Formula & Symmetry & Theory & Relative contribution of acoustic phonons to the resistivity for conduction electrons, to the nearest 5 per cent [%] & Electron transport relaxation time τ_e [fs] & μ_e (best axis, full e–ph matrix elements) [cm² V⁻¹ s⁻¹] & Magnitude of the thermoelectric power α for electron doping of 10¹⁸ cm⁻³ within that model [μV/K] & Electron density-of-states effective mass (HSE06) [m_0] & Basal-plane electron mobility (tetragonal, trigonal or hexagonal crystal) [cm² V⁻¹ s⁻¹] \\
\hline
ordered Mg0.25Zn0.75Te & I-42m, no. 121 & PBEsol, with HSE06's band energies & 5 & 70 & 860 & 220 & 0.14 & 860 \\